DFT results

NdAl3(BO3)4 in R32 / r2SCAN / vibrational entropy at 50 K: 10 J/(mol K) / vibrational entropy at 100 K: 42 J/(mol K) / vibrational entropy at 200 K: 138 J/(mol K) / vibrational entropy at 298 K: 238 J/(mol K) / vibrational entropy at 600 K: 488 J/(mol K) / vibrational entropy at 1000 K: 714 J/(mol K)
MgPd3O6 in Cmmm / r2SCAN / vibrational entropy at 50 K: 7 J/(mol K) / vibrational entropy at 100 K: 33 J/(mol K) / vibrational entropy at 200 K: 100 J/(mol K) / vibrational entropy at 298 K: 163 J/(mol K) / vibrational entropy at 600 K: 309 J/(mol K) / vibrational entropy at 1000 K: 429 J/(mol K)
Na3SbS3 in P213 / r2SCAN / vibrational entropy at 50 K: 32.2 J/(mol K) / vibrational entropy at 100 K: 94.5 J/(mol K) / vibrational entropy at 200 K: 190.4 J/(mol K) / vibrational entropy at 298 K: 254.1 J/(mol K) / vibrational entropy at 600 K: 372.4 J/(mol K) / vibrational entropy at 1000 K: 460.6 J/(mol K)
NaLi2Sb in Fm-3m / r2SCAN / vibrational entropy at 50 K: 12.4 J/(mol K) / vibrational entropy at 100 K: 39.6 J/(mol K) / vibrational entropy at 200 K: 87.6 J/(mol K) / vibrational entropy at 298 K: 122.4 J/(mol K) / vibrational entropy at 600 K: 188.8 J/(mol K) / vibrational entropy at 1000 K: 238.8 J/(mol K)
BaCo2(PO4)2 in P21/c / r2SCAN+U / vibrational entropy at 50 K: 30 J/(mol K) / vibrational entropy at 100 K: 87 J/(mol K) / vibrational entropy at 200 K: 187 J/(mol K) / vibrational entropy at 298 K: 268 J/(mol K) / vibrational entropy at 600 K: 448 J/(mol K) / vibrational entropy at 1000 K: 601 J/(mol K)
C8H6O6Pb in P-1 / r2SCAN+rVV10 / vibrational entropy at 50 K: 29 J/(mol K) / vibrational entropy at 100 K: 84 J/(mol K) / vibrational entropy at 200 K: 178 J/(mol K) / vibrational entropy at 298 K: 260 J/(mol K) / vibrational entropy at 600 K: 466 J/(mol K) / vibrational entropy at 1000 K: 668 J/(mol K)
Zn2Ga2O5 in R3m / r2SCAN / vibrational entropy at 50 K: 9.9 J/(mol K) / vibrational entropy at 100 K: 42.3 J/(mol K) / vibrational entropy at 200 K: 113.4 J/(mol K) / vibrational entropy at 298 K: 175.5 J/(mol K) / vibrational entropy at 600 K: 311.4 J/(mol K) / vibrational entropy at 1000 K: 420.3 J/(mol K)
Lu3RuO7 in Amm2 / r2SCAN / vibrational entropy at 50 K: 21 J/(mol K) / vibrational entropy at 100 K: 68 J/(mol K) / vibrational entropy at 200 K: 163 J/(mol K) / vibrational entropy at 298 K: 241 J/(mol K) / vibrational entropy at 600 K: 408 J/(mol K) / vibrational entropy at 1000 K: 542 J/(mol K)
Sr4As2O in I4/mmm / r2SCAN+rVV10 / vibrational entropy at 50 K: 43.4 J/(mol K) / vibrational entropy at 100 K: 114.1 J/(mol K) / vibrational entropy at 200 K: 213.5 J/(mol K) / vibrational entropy at 298 K: 277.9 J/(mol K) / vibrational entropy at 600 K: 396.9 J/(mol K) / vibrational entropy at 1000 K: 485.1 J/(mol K)
YAu2 in I4/mmm / r2SCAN / vibrational entropy at 50 K: 27.0 J/(mol K) / vibrational entropy at 100 K: 63.6 J/(mol K) / vibrational entropy at 200 K: 110.4 J/(mol K) / vibrational entropy at 298 K: 139.2 J/(mol K) / vibrational entropy at 600 K: 190.8 J/(mol K) / vibrational entropy at 1000 K: 228.9 J/(mol K)
YMgNi4 in F-43m / r2SCAN / vibrational entropy at 50 K: 10.8 J/(mol K) / vibrational entropy at 100 K: 49.2 J/(mol K) / vibrational entropy at 200 K: 124.8 J/(mol K) / vibrational entropy at 298 K: 178.2 J/(mol K) / vibrational entropy at 600 K: 279.0 J/(mol K) / vibrational entropy at 1000 K: 354.6 J/(mol K)
CaAlSiN3 in P21 / r2SCAN / vibrational entropy at 50 K: 2.4 J/(mol K) / vibrational entropy at 100 K: 12.6 J/(mol K) / vibrational entropy at 200 K: 45.0 J/(mol K) / vibrational entropy at 298 K: 77.4 J/(mol K) / vibrational entropy at 600 K: 157.8 J/(mol K) / vibrational entropy at 1000 K: 228.0 J/(mol K)